First-principles data

- dolomite-type barium titanium borate, silicon-on-boron substitution: r²SCAN with HSE06 band edges (remark: further charges may be stable; The perfect crystal gains by a distortion that a defect or a carrier set off in another calculation, so it is probably unstable at 0 K, and these numbers are for the undistorted form) (1+/0) CTL above the VBM 3.25 eV, (1+/0) CTL below the CBM 0.99 eV
- yttrium metaborate (Ibam), silicon-on-boron substitution, crystallographic position 8j, x/a = 0.12, y/b = 0.31, z/c = 0: DD-RSH-CAM (1+/1−) CTL above the VBM 6.30 eV, (1+/1−) CTL below the CBM 2.84 eV
- Cd3SeS2 (Fdd2), S on Se's site: DD-RSH-CAM (remark: further charges may be stable) (2+/0) CTL above the VBM 0.00 eV, (2+/0) CTL below the CBM 2.42 eV
- β-gallium(III) oxide, beryllium-on-gallium substitution next to a magnesium-on-gallium substitution: DFT (r2SCAN) (remark: the host may rearrange around Be_Ga–Mg_Ga(+1)) (1+/0) CTL above the VBM -0.11 eV
- Y2TeSe2 (Immm), hydrogen at an interstitial site: DD-RSH-CAM (1+/1−) CTL above the VBM 1.60 eV, (1+/1−) CTL below the CBM 0.82 eV
- C2H4CdN8O2 (P-1), nitrogen-site vacancy, Wyckoff 2i, at 0.24 0.89 1.0 in direct coordinates: r²SCAN+rVV10 with HSE06 band edges (1+/0) CTL above the VBM 0.81 eV, (1+/0) CTL below the CBM 4.03 eV, (0/1−) CTL above the VBM 3.02 eV, (0/1−) CTL below the CBM 1.83 eV
- CdBeS2 (Pna21), nitrogen-on-sulfur substitution, 4a site at (0.05, 0.6, 0.66): hybrid DFT (HSE06) (1+/1−) CTL above the VBM 0.74 eV, (1+/1−) CTL below the CBM 2.85 eV
- sinoite (disilicon dinitride oxide), nitrogen–silicon divacancy: hybrid DFT (HSE06) (remark: v_N–v_Si(-1) can rearrange into a lower defect; v_N–v_Si(-2) can rearrange into a lower defect; v_N–v_Si can rearrange into a lower defect) (1−/2−) CTL above the VBM 3.13 eV, (1−/2−) CTL below the CBM 3.48 eV
- InGaZnO4 (P2/m), Mg on Zn's site next to W on In's site, an ordered alloy: hybrid DFT (HSE06) (2+/1+) CTL above the VBM 2.61 eV, (2+/1+) CTL below the CBM 0.38 eV
- monoclinic hafnia (P21/c), carbon-on-oxygen substitution next to an indium-on-hafnium substitution: PBE0 (remark: the host may rearrange around C_O–In_Hf(+2)) (3+/2+) CTL above the VBM 3.21 eV, (2+/0) CTL above the VBM 3.50 eV
- wurtzite GaN (P63mc), Al on Ga's site next to interstitial Be: hybrid DFT (HSE06) (remark: at or just beyond a band edge in HSE06) (2+/1+) CTL above the VBM 3.26 eV, (2+/1+) CTL below the CBM -0.06 eV
- Cd2ZnSe3 (Imm2), indium-on-cadmium substitution: hybrid DFT (HSE06) (1+/0) CTL above the VBM 1.69 eV, (1+/0) CTL below the CBM 0.02 eV
- Ga5P3Se3 (Pmm2), fluorine-on-selenium substitution, site 1b, x/a = 0, y/b = 0.5, z/c = 0.26: DD-RSH-CAM (remark: further charges may be stable) (1+/1−) CTL above the VBM 1.31 eV, (1+/1−) CTL below the CBM 0.49 eV
- takedaite (tricalcium diborate), boron-site vacancy: r²SCAN with HSE06 band edges (2+/1+) CTL above the VBM 0.76 eV, (2+/1+) CTL below the CBM 5.99 eV, (1+/0) CTL above the VBM 2.35 eV, (1+/0) CTL below the CBM 4.41 eV, (0/1−) CTL above the VBM 2.35 eV, (0/1−) CTL below the CBM 4.41 eV
- cesium selenocyanate (Pnma), hydrogen at an interstitial site: hybrid DFT (HSE06) (1+/0) CTL above the VBM 2.12 eV, (1+/0) CTL below the CBM 2.81 eV, (0/1−) CTL above the VBM 2.31 eV, (0/1−) CTL below the CBM 2.62 eV
- BaSe2 (C2/c), F on Se's site: r²SCAN+rVV10 with HSE06 band edges (0/1−) CTL above the VBM 0.57 eV, (0/1−) CTL below the CBM 1.07 eV
- Ba2(BO3)Br (P-3m1), B vacancy: hybrid DFT (HSE06) (2+/1+) CTL above the VBM 0.61 eV, (2+/1+) CTL below the CBM 4.28 eV, (1+/1−) CTL above the VBM 2.31 eV, (1+/1−) CTL below the CBM 2.57 eV, (1−/3−) CTL above the VBM 3.23 eV, (1−/3−) CTL below the CBM 1.66 eV
- tristrontium tungstate (R-3), niobium-on-tungsten substitution, site 3b, x/a = 0, y/b = 0, z/c = 0.5: hybrid DFT (HSE06) (1+/1−) CTL above the VBM 1.16 eV, (1+/1−) CTL below the CBM 3.57 eV
- zinc-blende ZnSe (F-43m), La on Zn's site: DD-RSH-CAM (1+/0) CTL above the VBM 3.04 eV, (1+/0) CTL below the CBM 0.02 eV
- NaCl-type strontium selenide, oxygen-on-selenium substitution: hybrid DFT (HSE06) (remark: further charges may be stable) (2+/0) CTL above the VBM 0.06 eV, (2+/0) CTL below the CBM 3.01 eV
- stannite-type Cu2HgSiTe4, aluminum-on-silicon substitution: hybrid DFT (HSE06) (0/1−) CTL above the VBM 0.02 eV, (0/1−) CTL below the CBM 0.82 eV
- kesterite Ag2ZnGeS4, silver-on-zinc antisite: hybrid DFT (HSE06) (0/1−) CTL above the VBM 0.50 eV, (0/1−) CTL below the CBM 1.65 eV
- molybdenum(VI) oxide (P63/m), antimony-on-molybdenum substitution: r²SCAN with HSE06 band edges (2+/1+) CTL above the VBM 1.22 eV, (2+/1+) CTL below the CBM 3.10 eV, (1+/0) CTL above the VBM 1.51 eV, (1+/0) CTL below the CBM 2.81 eV, (0/1−) CTL above the VBM 2.68 eV, (0/1−) CTL below the CBM 1.64 eV
- YCuSe2 (C2/m), selenium-site vacancy, Wyckoff 4i, at 0.38 0 0.71 in direct coordinates: DD-RSH-CAM (remark: further charges may be stable) (2+/0) CTL above the VBM 1.01 eV, (2+/0) CTL below the CBM 1.24 eV
- BN (F-43m), N vacancy: PBE0 (remark: v_N(-3) can rearrange into a lower defect; v_N(-3) has rearranged away from the named sites; v_N can rearrange into a lower defect; at or just beyond a band edge in HSE06) (1−/3−) CTL above the VBM 6.30 eV, (1−/3−) CTL below the CBM 0.26 eV
- Ba2TmNbO6 (Fm-3m), potassium-on-barium substitution: hybrid DFT (HSE06) (remark: 4f levels left out) (1+/1−) CTL above the VBM 0.53 eV, (1+/1−) CTL below the CBM 3.97 eV
- Ti2Ni2GaSb (I-42d), interstitial H: r²SCAN with HSE06 band edges (1+/0) CTL above the VBM 0.70 eV, (1+/0) CTL below the CBM 0.02 eV
- Ga8As7P (F-43m), oxygen-on-phosphorus substitution: r²SCAN with HSE06 band edges (1+/0) CTL above the VBM 0.73 eV, (1+/0) CTL below the CBM 0.76 eV, (0/1−) CTL above the VBM 1.01 eV, (0/1−) CTL below the CBM 0.48 eV
- M'-lutetium tantalate, hydrogen at an interstitial site: DD-RSH-CAM (1+/1−) CTL above the VBM 5.01 eV, (1+/1−) CTL below the CBM 1.94 eV
- rock-salt BaSe (Fm-3m), K on Ba's site: r²SCAN+rVV10 with HSE06 band edges (remark: further charges may be stable) (0/1−) CTL above the VBM 0.36 eV, (0/1−) CTL below the CBM 2.45 eV
- Bi25GaO39 (P1), tin-on-bismuth substitution, 1a site at (0.25, 0.07, 0.58): hybrid DFT (HSE06) (1+/1−) CTL above the VBM 1.86 eV, (1+/1−) CTL below the CBM 1.57 eV
- argutite (germania), gallium-on-germanium substitution next to a gallium-on-germanium substitution: PBE0 (0/1−) CTL above the VBM 0.68 eV, (1−/2−) CTL above the VBM 1.18 eV